First-principles data

crystal & symmetry & theory & result \\
\hline
cubic Ga1 Lu2 Mg1 & Fm$\bar{3}$m, #225 & vdW-DF-cx & unit cell volume 350.6 Å³; number of atoms in the cell 16 \\
trigonal Cd2 Pb1 Se1 Te2 & P3m1, #156 & r²SCAN & unit cell volume (6 atoms) 218.3 Å³; volume per atom 36.38 Å³ \\
Mg4Pb2Se5S & C2/m & HSE06 & unit cell volume 547.7 Å³; number of formula units Z 2; volume per atom 22.82 Å³ \\
cubic Nb1 Ru2 Y1 & Fm$\bar{3}$m, #225 & r²SCAN & unit cell volume (Z = 4) 277.4 Å³ \\
monoclinic Hf1 Pt1 Se4 & P2/m, #10 & rev-vdW-DF2 & unit cell volume 139.0 Å³; number of atoms in the cell 6 \\
monoclinic Ag1 Pd10 Zn1 & C2/m, #12 & HISS & unit cell volume (24 atoms) 361.0 Å³ \\
rhombohedral Be2 S1 Se4 Zn3 & R3m, #160 & PBEsol & unit cell volume (hexagonal axes, 30 atoms) 585.7 Å³ \\
trigonal Cl6 K1 Na1 Pb1 & P$\bar{3}$1c, #163 & r2SCAN+rVV10 & unit cell volume (Z = 2) 535.5 Å³; volume per atom 29.75 Å³ \\
tiemannite (HgSe) & - & PET-MAD-S 1.6 (machine-learned potential) & unit cell volume (8 atoms) 238.4 Å³ \\
monoclinic Cl4 Se1 Sm2 & C2/c, #15 & r2SCAN+rVV10 & unit cell volume 699.2 Å³; number of atoms in the cell 28 \\
B2 ScAg & Pm$\bar{3}$m, #221 & PET-OMAD-S (machine-learned potential) & unit cell volume 38.63 Å³; number of formula units Z 1 \\
orthorhombic Ag3 Cl6 Na1 & Cmmm, #65 & r2SCAN+rVV10 & unit cell volume 483.4 Å³; number of formula units Z 2 \\
Cd4Zn3S6Se & R3m & Stillinger-Weber (force field) & unit cell volume (hexagonal axes) 962.1 Å³; number of formula units Z 3 \\
Rb2Ba6Sb5HO & I4/mcm & r²SCAN & unit cell volume 2235 Å³; number of atoms in the cell 60; volume per atom 37.25 Å³ \\
tetragonal O5 Ta2 & I4/mmm, #139 & PBE & unit cell volume (14 atoms) 269.4 Å³; volume per atom 19.24 Å³ \\
orthorhombic As3 Ba1 Sr5 & Cmmm, #65 & r²SCAN & unit cell volume (18 atoms) 775.4 Å³ \\
orthorhombic Be2 H2 K1 P1 & Cmcm, #63 & r²SCAN & unit cell volume 359.8 Å³; number of formula units Z 4 \\
monoclinic Pt2 Rh1 Sc1 & C2/m, #12 & HISS & unit cell volume 121.2 Å³; number of formula units Z 2 \\
SrNb2O6 & Pnma & r2SCANh & unit cell volume 472.3 Å³; number of formula units Z 4; volume per atom 13.12 Å³ \\
orthorhombic Pb1 Sb1 Sc2 & Cmcm, #63 & MACE-MPA-0 (machine-learned potential) & unit cell volume (16 atoms) 409.3 Å³ \\
Na4Ir5Pd3B8 & P2 & r²SCAN & unit cell volume (20 atoms) 287.2 Å³ \\
Al2AsP & P4/mmm & PBEsol & unit cell volume (4 atoms) 68.11 Å³ \\
trigonal Ga1 Hg1 I1 Se1 & P3m1, #156 & HSE06+D3 & unit cell volume (4 atoms) 120.6 Å³ \\
trigonal La1 O6 Pt1 Sb1 & P$\bar{3}$1c, #163 & BEEF-vdW & unit cell volume 259.5 Å³; number of formula units Z 2 \\